Within rigid-ion Morse (force field), Ca₂SnO₄ (calcium orthostannate) (space group Pbam) (+1.5% biaxial strain in the (001) plane) is found to have an energy relative to the unstrained cell of 4.544 meV/atom and a mean in-plane stress, positive in tension of 3.622 GPa.

CsC4O2N2H3S (space group C2/m) was studied in r2SCAN meta-GGA, where its electrons per atom (filled shells, Cs 5p) equals 6.0, its band centre from the valence band top (filled shells, Cs 5p) equals -7.38 eV, its electrons per atom (filled shells, C 2p) equals 2.3, its band centre from the valence band top (filled shells, C 2p) equals -6.06 eV, its electrons per atom (filled shells, O 2p) equals 4.8 and its band centre from the valence band top (filled shells, O 2p) equals -3.54 eV.